Simulation summary

Within r2SCAN+rVV10, LaSb3 in Pm-3m is found to have an absorptive part of the interband relative permittivity at 3 eV of 16 and an absorptive part of the interband relative permittivity at 5 eV of 5.4.
Within r2SCAN, HfPt12In3 in P4/mmm is found to have an absorptive part of the interband relative permittivity at 3 eV of 17 and an absorptive part of the interband relative permittivity at 5 eV of 7.9.
Within r2SCAN, MgPd5Si in P4/mmm is found to have an absorptive part of the interband relative permittivity at 3 eV of 12 and an absorptive part of the interband relative permittivity at 5 eV of 4.7.
CaN2 in I4/mmm was studied in r2SCAN, where its absorptive part of the interband relative permittivity at 3 eV equals 1.3 and its absorptive part of the interband relative permittivity at 5 eV equals 1.7.